Bi-containing Si(001) at +2% strain in equilibrium with a reservoir of Br at Δμ = −0.5 eV; r2SCAN; excess surface free energy per unit area 0.811 J/m^2; chemical potential for surface clearing -1.10 eV; mean surface stress ⟨f⟩ 0.0889 N/m; distance in Δμ to the closest phase boundary 0.58 eV; segregation energy (E_segr) -2.07 eV